DFT results

Task: estimate the r²SCAN+rVV10 result for Y2ZnBi4 (P-4m2).
Answer: total DOS at the Fermi energy calculated with SOC 0.30 per eV per atom

Q: What does HSE06+SOC give for electron carriers in Li2BaCd2Ge2 (R-3m)?
A: The S (900 K, doping 1e+18 cm⁻³) is -18 μV K⁻¹, the S (900 K, doping 1e+19 cm⁻³) is -18 μV K⁻¹, the S (900 K, doping 1e+20 cm⁻³) is -18 μV K⁻¹ and the S (900 K, doping 1e+21 cm⁻³) is -17 μV K⁻¹.

Q: What does r²SCAN+rVV10 give for Sn5Se7 (C2/m)?
A: The density of states at the Fermi level is 0.19 per eV per atom.

Task: estimate the DD-RSH-CAM result for an oxygen monovacancy in Lu2Sn2O7 (Fd-3m) (site 48f at 0.41 0.12 0.12) (remark: further charges may be stable).
Answer: trap level E_t − E_v (0/2+) 3.43 eV and trap depth E_c − E_t (0/2+) 2.21 eV

Q: What does r²SCAN+rVV10 give for Cs3Sb2I9 (P-3m1) (remark: has imaginary modes)?
A: The phonon ω_min (imaginary modes negative) is -9 cm^-1 and the highest lattice vibrational frequency is 170 cm^-1.

Task: estimate the r²SCAN+U result for Ca8La8MnFe8Sn7O48 (P1).
Answer: maximum on-site magnetic moment 4.01 μ_B, volume magnetization μ_0M 0.00 T and min(E_non-FM) − E_FM -13 meV per magnetic atom

Q: What does r²SCAN with HSE06 band edges give for Ni2In3 on diamond(111) (remark: this method failed its lab check)?
A: The n-type SBH is 4.06 eV and the p-type SBH is 1.24 eV.

Q: What does r²SCAN shifted to the HSE06 gap give for NaLiPuO3 (P21/m)?
A: The refractive index n (λ → ∞) is 1.97, the electronic part of the relative permittivity (ε_el) is 3.87, the n(589 nm) is 2.07, the long-wavelength birefringence is 0.307, the birefringence at 589 nm is 0.426 and the ν_d is 8.3.